| crystal | symmetry | method | unit cell volume (Z = 2) [Å³] |
|---|---|---|---|
| RbHg2InTe4 | I222 | DFT-PBEsol | 591.1 |